Li4Si2SeS5 (P1); HSE; average bond length from S to its 4 closest atoms 2.343 Å